Simulation summary

Crystal & Space group & Functional & Remark & Result \\
\hline
Ba₂CaSeO₆ & Fm3̄m & r2SCAN & - & high-frequency relative permittivity 3.87; phonon contribution to the static permittivity 11.2; refractive index n 1.97; birefringence Δn 0.000; electronic zero-frequency reflectivity R(0) 0.106; electronic polarizability α_e 16.1 Å³ per formula unit \\
Dy3NS3 & Pnma & r2SCAN & - & high-frequency relative permittivity 6.43; phonon contribution to the static permittivity 11.9; refractive index n 2.54; birefringence Δn 0.045; electronic zero-frequency reflectivity R(0) 0.189; electronic polarizability α_e 22.5 Å³ per formula unit \\
KNaLaNbO5 & P4/nmm & r2SCAN & - & high-frequency relative permittivity 3.39; phonon contribution to the static permittivity 10.4; refractive index n 1.84; birefringence Δn 0.066; electronic zero-frequency reflectivity R(0) 0.088; electronic polarizability α_e 14.7 Å³ per formula unit \\
NiTi3Sn2(PO4)6 & R3 & HSE06 & - & high-frequency relative permittivity 3.46; refractive index n 1.86; birefringence Δn 0.033; electronic zero-frequency reflectivity R(0) 0.090; electronic polarizability α_e 50.2 Å³ per formula unit \\
nickel carbodiimide (NiCN₂) & P6₃/mmc & r2SCAN and HSE06 & - & high-frequency relative permittivity 5.47; phonon contribution to the static permittivity 4.95; refractive index n 2.34; birefringence Δn 1.068; electronic zero-frequency reflectivity R(0) 0.161; electronic polarizability α_e 5.60 Å³ per formula unit \\
Ba₃BiO₃Cl₃ & Pnma & r2SCAN and r2SCAN+rVV10 & - & high-frequency relative permittivity 3.33; phonon contribution to the static permittivity 5.85; refractive index n 1.82; birefringence Δn 0.042; electronic zero-frequency reflectivity R(0) 0.085; electronic polarizability α_e 26.3 Å³ per formula unit \\
Nd₄B₄O₁₁F₂ & C2/c & HSE06 & - & high-frequency relative permittivity 3.41; refractive index n 1.85; birefringence Δn 0.042; electronic zero-frequency reflectivity R(0) 0.089; electronic polarizability α_e 24.3 Å³ per formula unit \\
SrGaAlS₄ & P4/nbm & HSE06 & - & high-frequency relative permittivity 4.41; refractive index n 2.10; birefringence Δn 0.164; electronic zero-frequency reflectivity R(0) 0.126; electronic polarizability α_e 21.2 Å³ per formula unit \\
AgBSe2 & C2/m & HSE06 & - & high-frequency relative permittivity 5.27; refractive index n 2.29; birefringence Δn 0.306; electronic zero-frequency reflectivity R(0) 0.154; electronic polarizability α_e 13.5 Å³ per formula unit \\
Cs₂W₃O₉(TeO₃) & P6₃ & r2SCANh & - & high-frequency relative permittivity 3.89 \\
orthorhombic aluminum molybdate & - & HSE06 & - & high-frequency relative permittivity 2.94; refractive index n 1.71; birefringence Δn 0.022; electronic zero-frequency reflectivity R(0) 0.069; electronic polarizability α_e 24.3 Å³ per formula unit \\
Cu2SiSeS2 & Imm2 & r2SCAN & - & high-frequency relative permittivity 8.69; phonon contribution to the static permittivity 2.06; refractive index n 2.95; birefringence Δn 0.126; electronic zero-frequency reflectivity R(0) 0.243; electronic polarizability α_e 19.1 Å³ per formula unit \\
SrVO₃ & P4/mbm & HSE06 & - & high-frequency relative permittivity 5.79; refractive index n 2.41; birefringence Δn 0.081; electronic zero-frequency reflectivity R(0) 0.171; electronic polarizability α_e 8.44 Å³ per formula unit \\
SrBiAlS₄ & P2₁/m & HSE06 & - & high-frequency relative permittivity 6.23; refractive index n 2.50; birefringence Δn 0.170; electronic zero-frequency reflectivity R(0) 0.183; electronic polarizability α_e 25.7 Å³ per formula unit \\
MnZrSe₃ & P2₁/m & HSE06 & - & high-frequency relative permittivity 10.2; refractive index n 3.20; birefringence Δn 0.548; electronic zero-frequency reflectivity R(0) 0.274; electronic polarizability α_e 21.0 Å³ per formula unit \\
Ba3SnS4 & Pmm2 & HSE06 & - & high-frequency relative permittivity 5.78; refractive index n 2.40; birefringence Δn 0.200; electronic zero-frequency reflectivity R(0) 0.170; electronic polarizability α_e 36.1 Å³ per formula unit \\
MgCo2O4 & Fd-3m & r2SCAN+U & - & high-frequency relative permittivity 5.20; phonon contribution to the static permittivity 3.20; refractive index n 2.28; birefringence Δn 0.000; electronic zero-frequency reflectivity R(0) 0.152; electronic polarizability α_e 9.21 Å³ per formula unit \\
diiodine hexaoxide (IO₃) & P1̄ & r2SCAN and r2SCAN+rVV10 & - & high-frequency relative permittivity 4.78; phonon contribution to the static permittivity 15.9; refractive index n 2.19; birefringence Δn 0.647; electronic zero-frequency reflectivity R(0) 0.139; electronic polarizability α_e 7.13 Å³ per formula unit \\
CaIn₂As₂O₇ & R32 & r2SCAN & has imaginary modes & high-frequency relative permittivity 3.26; refractive index n 1.81; birefringence Δn 0.108; electronic zero-frequency reflectivity R(0) 0.082; electronic polarizability α_e 21.6 Å³ per formula unit; highest LO frequency of the IR-active modes 887 cm⁻¹ \\
Ba₂Sr₃CaMg₂Si₄O₁₆ & Pm & r2SCAN & has imaginary modes & high-frequency relative permittivity 3.15; refractive index n 1.78; birefringence Δn 0.041; electronic zero-frequency reflectivity R(0) 0.078; electronic polarizability α_e 36.1 Å³ per formula unit; highest LO frequency of the IR-active modes 1081 cm⁻¹ \\
NiAsF & P2₁ & r2SCAN and PBEsol+U & - & high-frequency relative permittivity 28.4; phonon contribution to the static permittivity 6.31; refractive index n 5.32; birefringence Δn 3.933; electronic zero-frequency reflectivity R(0) 0.468; electronic polarizability α_e 9.26 Å³ per formula unit \\
barium metaniobate (BaNb₂O₆) & Pbam & HSE06 & - & high-frequency relative permittivity 4.54; refractive index n 2.13; birefringence Δn 0.240; electronic zero-frequency reflectivity R(0) 0.131; electronic polarizability α_e 16.2 Å³ per formula unit \\
BiSeI & Pnma & r2SCAN and r2SCAN+rVV10 & - & high-frequency relative permittivity 9.25; phonon contribution to the static permittivity 25.6; refractive index n 3.04; birefringence Δn 0.633; electronic zero-frequency reflectivity R(0) 0.255; electronic polarizability α_e 17.3 Å³ per formula unit \\
PtIn₈O₈ & Fm3̄m & HSE06 & - & high-frequency relative permittivity 6.31; refractive index n 2.51; birefringence Δn 0.000; electronic zero-frequency reflectivity R(0) 0.185; electronic polarizability α_e 41.1 Å³ per formula unit \\
nickel(II) tungstate (NiWO₄) & P2/c & PBEsol+U & - & high-frequency relative permittivity 5.44; phonon contribution to the static permittivity 9.83; refractive index n 2.33; birefringence Δn 0.145; electronic zero-frequency reflectivity R(0) 0.160; electronic polarizability α_e 9.17 Å³ per formula unit \\
Li₃CuO₃ & P4₂/mnm & r2SCAN & - & high-frequency relative permittivity 4.51; phonon contribution to the static permittivity 9.25; refractive index n 2.12; birefringence Δn 0.569; electronic zero-frequency reflectivity R(0) 0.129; electronic polarizability α_e 8.59 Å³ per formula unit \\
wurtzite-derived Mg₂SbN₃ & - & r2SCAN & - & high-frequency relative permittivity 4.99; phonon contribution to the static permittivity 3.93; refractive index n 2.23; birefringence Δn 0.104; electronic zero-frequency reflectivity R(0) 0.146; electronic polarizability α_e 11.0 Å³ per formula unit \\
calcium hexafluorophosphate (Ca(PF₆)₂) & P4̄m2 & HSE06 & - & high-frequency relative permittivity 1.83; refractive index n 1.35; birefringence Δn 0.003; electronic zero-frequency reflectivity R(0) 0.022; electronic polarizability α_e 9.85 Å³ per formula unit \\
Mg6HfS8 & Fm-3m & HSE06 & - & high-frequency relative permittivity 5.16; refractive index n 2.27; birefringence Δn 0.000; electronic zero-frequency reflectivity R(0) 0.151; electronic polarizability α_e 39.3 Å³ per formula unit \\
AuInS₂ & R3̄m & r2SCAN & - & high-frequency relative permittivity 6.89; phonon contribution to the static permittivity 3.88; refractive index n 2.63; birefringence Δn 0.410; electronic zero-frequency reflectivity R(0) 0.201; electronic polarizability α_e 15.1 Å³ per formula unit \\
Cs2Ni(NO3)4 & P-1 & r2SCAN+U and HSE06 & - & high-frequency relative permittivity 2.30; phonon contribution to the static permittivity 2.57; refractive index n 1.52; birefringence Δn 0.056; electronic zero-frequency reflectivity R(0) 0.042; electronic polarizability α_e 21.9 Å³ per formula unit \\
CuV3(PO4)6 & R3 & HSE06 & - & high-frequency relative permittivity 4.80; refractive index n 2.19; birefringence Δn 0.055; electronic zero-frequency reflectivity R(0) 0.139; electronic polarizability α_e 56.2 Å³ per formula unit \\